First-principles data

At the r2SCAN+D4 level, delafossite AgAlO2 (R-3m, No. 166) (under +1.5% shear between [0001] and [11-20]) shows an orientationally averaged electronic relative permittivity ε_r,∞ of 5.332 and a static refractive index n(0) averaged over directions of 2.309.
At the DFT (PBEsol) level, Sr3Bi2O8 (R-3m, No. 166) (remark: doubtful) shows an orientationally averaged electronic relative permittivity ε_r,∞ of 4.673 and a static refractive index n(0) averaged over directions of 2.162.
According to DFT (PBEsol), ordered Mg0.25Cd0.5Hg0.25S0.5Se0.5 (Pm, No. 6) (remark: doubtful) has an orientationally averaged electronic relative permittivity ε_r,∞ of 7.254 and a static refractive index n(0) averaged over directions of 2.693.
At the DFT (PBEsol) level, ordered SrMgSe0.5S1.5 (Pmm2, No. 25) shows an orientationally averaged electronic relative permittivity ε_r,∞ of 5.252 and a static refractive index n(0) averaged over directions of 2.292.